According to r2SCAN meta-GGA, LaAuO2 (#194) has a ρ_calc of 7.88 g cm⁻³ and a cohesive energy of 5.63 eV atom⁻¹.
At the r2SCAN meta-GGA level, Cu2ZnSnTe3Se (Cm) shows a ρ_calc of 5.90 g cm⁻³, an energy relative to competing phases of 39 meV/atom and a cohesive energy of 3.05 eV atom⁻¹.
According to r2SCAN+rVV10, amorphous Si0.93La0.07OxNy (N/(N+O) = 0.63) (remark: a learned potential made the glass) has a density d of 3.20 g cm⁻³.
At the r2SCAN meta-GGA level, Pd5Si2F2 (#1) shows a ρ_calc of 7.23 g cm⁻³, an energy relative to competing phases of 230 meV/atom, a cohesive energy of 4.63 eV atom⁻¹ and an electronic density of states at the Fermi level N(E_F) of 0.26 per eV per atom.
At the r2SCAN meta-GGA level, Ir2PdGe (P21/m) shows a ρ_calc of 15.52 g cm⁻³, an energy relative to competing phases of 88 meV/atom, a cohesive energy of 5.75 eV atom⁻¹ and an electronic density of states at the Fermi level N(E_F) of 0.57 per eV per atom.
At the r2SCAN+rVV10 level, amorphous Ge0.5Sb0.2S0.3 (remark: a learned potential made the glass) shows a density d of 4.65 g cm⁻³.
In the lab, Cu(IO3)2 (monoclinic) shows a density of 5.24 g/cm³. At the r2SCAN+rVV10 level, Cu(IO3)2 (#11) shows a ρ_calc of 5.43 g cm⁻³, an energy relative to competing phases of -52 meV/atom and a cohesive energy of 3.14 eV atom⁻¹.
At the r2SCAN meta-GGA level, BeMg2O3 (#44) shows a ρ_calc of 2.917 g cm⁻³, an average nearest-neighbor distance of 1.767 angstrom, a lattice constant a of 3.040 angstrom, a b lattice parameter of 9.155 angstrom, a lattice parameter c of 4.321 angstrom and a mean distance between the magnesium site and the 4 closest atoms of 1.955 angstrom.
According to r2SCAN meta-GGA, Ta3Mo3C5N (P2) has a ρ_calc of 11.59 g cm⁻³, an average nearest-neighbor distance of 2.203 angstrom, a lattice constant a of 4.113 angstrom, a b lattice parameter of 5.116 angstrom, a lattice parameter c of 6.416 angstrom and a cell angle beta (conventional cell) of 106.2 °.
According to r2SCAN+D3(BJ), Zn3ScAlS6 (#160) has a ρ_calc of 3.497 g cm⁻³, an average nearest-neighbor distance of 2.329 angstrom, a lattice constant a of 3.795 angstrom, a lattice parameter c of 52.59 angstrom and a mean distance between the scandium site and the 4 closest atoms of 2.379 angstrom.
According to r2SCAN meta-GGA, CdInF5 (#15) has a ρ_calc of 4.87 g cm⁻³, an energy relative to competing phases of 48 meV/atom and a cohesive energy of 3.75 eV atom⁻¹.
When LiTaO3 (R3c) is measured, the density is 7450 kg/m³ (single crystal, trigonal 3m). At the r2SCAN meta-GGA level, ilmenite-type LiTaO3 (#148) shows a ρ_calc of 7.01 g cm⁻³, an energy relative to competing phases of 53 meV/atom and a cohesive energy of 6.50 eV atom⁻¹.
According to r2SCAN meta-GGA, Hf6FeSb2 (#189) has a ρ_calc of 12.3 g cm⁻³.
At the r2SCAN meta-GGA level, NpGa2 (#191) shows a ρ_calc of 9.59 g cm⁻³.
According to a learned potential, amorphous Si79Al21 oxynitride with 34% N has a volumetric mass density of 2.631 g cm⁻³, an atomic density of 78.796 atoms/nm³ and an average coordination number of the cations of 4.033.
At the DFT (PBEsol) level, Pb2ZnSnSe2S2 (#6) shows a ρ_calc of 6.876 g cm⁻³, an average nearest-neighbor distance of 2.651 angstrom, a lattice constant a of 7.091 angstrom, a b lattice parameter of 4.040 angstrom, a lattice parameter c of 20.76 angstrom and a cell angle beta (conventional cell) of 90.10 °.